Calculated properties

Cu5Sn in #155 by hybrid DFT (HSE06) → volume of the conventional unit cell (hexagonal axes, 18 atoms) 245.0 Å³
IrNi6 in #5 by DFT (r2SCAN) → volume of the conventional unit cell (Z = 6) 469.6 Å³
ordered Sc0.6Ga0.4N in #119 by DFT (r2SCAN) → volume of the conventional unit cell (20 atoms) 265.1 Å³
Bi2CsMg2Rb in #99 by DFT (r2SCAN) → volume of the conventional unit cell 225.4 Å³, number of formula units Z 1
ZrTi4N5 in R-3m by DFT (PBEsol) → volume of the conventional unit cell (hexagonal axes) 294.1 Å³, number of formula units Z 3
AlAsIn2P2 in #156 by DFT (PBEsol) → volume of the conventional unit cell 294.3 Å³, number of atoms in the cell 12
CNVW in #10 by DFT (r2SCAN) → volume of the conventional unit cell 75.90 Å³, number of formula units Z 2
AgCuI3K in #25 by DFT (PBEsol) → volume of the conventional unit cell (Z = 1) 194.3 Å³, volume per atom 32.39 Å³
YRuO3 in Pnma by TM → volume of the conventional unit cell 229.0 Å³, number of formula units Z 4
Cr2HfMo2Zr in #44 by PET-OMat-S (machine-learned potential) → volume of the conventional unit cell 199.5 Å³, number of formula units Z 2
C4H6O2Se2 in #2 by r2SCAN+D3(BJ) → volume of the conventional unit cell (28 atoms) 318.6 Å³
Ti3Zn2Ga in Cmmm by MACE-MPA-0 (machine-learned potential) → volume of the conventional unit cell (Z = 2) 187.4 Å³